DFT results

crystal	symmetry	functional	result
Co2AsO6	P312, trigonal	r²SCAN	net moment 5.00 μB/formula unit
copper gallium selenide (CuGa11Se30)	P1, triclinic	r2SCAN+rVV10	total magnetic moment per formula unit 0.00 μB
rubidium barium bismuth oxide (RbBa2BiO)	P4/mmm, tetragonal	r2SCAN+rVV10	total magnetic moment 0.00 μB per formula unit
Rb2BaAu4Te4	Pmm2	r²SCAN	magnetic moment 0.00 μB/formula unit